First-principles data

formula & space group & theory & result \\
\hline
Ba$_3$Sr$_3$Sb$_2$P$_4$ & P$\bar{6}$2m & r2SCAN+rVV10 & V$_{zz}$(Ba) -6.47 ×10²¹ V/m²; asymmetry parameter of the electric field gradient at Ba 0.68; magnitude of e²qQ/h at the Ba site 36.9 MHz; highest Ba NQR frequency 19.8 MHz; V$_{zz}$(Sr) 2.09 ×10²¹ V/m²; asymmetry parameter of the electric field gradient at Sr 0.07 \\
Y2NbCo2 & Immm & r2SCAN & V$_{zz}$(Co) 0.57 ×10²¹ V/m²; asymmetry parameter of the electric field gradient at Co 0.70; magnitude of e²qQ/h at the Co site 5.77 MHz; highest Co NQR frequency 1.17 MHz \\
melilite-type Y$_2$Be$_2$SiO$_7$ & - & r2SCAN & V$_{zz}$(Si) 0.24 ×10²¹ V/m²; asymmetry parameter of the electric field gradient at Si 0.00 \\
francium tin chloride (FrSn$_2$Cl$_5$) & I4/mcm & r2SCAN+rVV10 & V$_{zz}$(Fr) -0.75 ×10²¹ V/m²; asymmetry parameter of the electric field gradient at Fr 0.00; V$_{zz}$(Sn) 14.6 ×10²¹ V/m²; asymmetry parameter of the electric field gradient at Sn 0.77 \\
silver chromium titanium sulfide (AgCrTiS$_4$) & P2/m & r2SCAN & V$_{zz}$(Ag) -3.29 ×10²¹ V/m²; asymmetry parameter of the electric field gradient at Ag 0.49; V$_{zz}$(Cr) 1.08 ×10²¹ V/m²; asymmetry parameter of the electric field gradient at Cr 0.58; magnitude of e²qQ/h at the Cr site 3.92 MHz; highest Cr NQR frequency 2.06 MHz \\
LaTcRhSi2 & I-4m2 & r2SCAN & V$_{zz}$(La) -17.6 ×10²¹ V/m²; asymmetry parameter of the electric field gradient at La 0.00; magnitude of e²qQ/h at the La site 87.5 MHz; highest La NQR frequency 18.7 MHz; V$_{zz}$(Tc) 7.02 ×10²¹ V/m²; asymmetry parameter of the electric field gradient at Tc 0.00 \\
FeGeOS & P2$_1$2$_1$2$_1$ & r2SCAN & V$_{zz}$(O) -9.18 ×10²¹ V/m²; asymmetry parameter of the electric field gradient at O 0.80; magnitude of e²qQ/h at the O site 5.68 MHz; highest O NQR frequency 1.55 MHz; V$_{zz}$(S) 7.01 ×10²¹ V/m²; asymmetry parameter of the electric field gradient at S 0.34 \\
MnNiPd$_{14}$ intermetallic & P4/mmm & r2SCAN & V$_{zz}$(Mn) -0.40 ×10²¹ V/m²; asymmetry parameter of the electric field gradient at Mn 0.00; magnitude of e²qQ/h at the Mn site 3.19 MHz; highest Mn NQR frequency 0.958 MHz \\
Tl$_2$ReOCl$_5$ & I4mm & r2SCAN+rVV10 & V$_{zz}$(Tl) 5.33 ×10²¹ V/m²; asymmetry parameter of the electric field gradient at Tl 0.70; V$_{zz}$(Re) 19.4 ×10²¹ V/m²; asymmetry parameter of the electric field gradient at Re 0.00; magnitude of e²qQ/h at the Re site 912 MHz; highest Re NQR frequency 274 MHz \\
BaTl$_2$ intermetallic & P6$_3$/mmc & r2SCAN & V$_{zz}$(Ba) 2.63 ×10²¹ V/m²; asymmetry parameter of the electric field gradient at Ba 0.00; magnitude of e²qQ/h at the Ba site 15.0 MHz; highest Ba NQR frequency 7.50 MHz; V$_{zz}$(Tl) 8.84 ×10²¹ V/m²; asymmetry parameter of the electric field gradient at Tl 0.00 \\
CdInSbSe & R3m & r2SCAN+rVV10 & V$_{zz}$(Cd) -4.19 ×10²¹ V/m²; asymmetry parameter of the electric field gradient at Cd 0.00; V$_{zz}$(In) 8.42 ×10²¹ V/m²; asymmetry parameter of the electric field gradient at In 0.00; magnitude of e²qQ/h at the In site 157 MHz; highest In NQR frequency 26.2 MHz \\
lithium magnesium palladium oxide (Li$_2$MgPd$_3$O$_8$) & R$\bar{3}$m & r2SCAN & V$_{zz}$(Li) 0.144 ×10²¹ V/m²; asymmetry parameter of the electric field gradient at Li 0.00; magnitude of e²qQ/h at the Li site 0.140 MHz; highest Li NQR frequency 0.070 MHz; V$_{zz}$(Mg) -0.89 ×10²¹ V/m²; asymmetry parameter of the electric field gradient at Mg 0.00 \\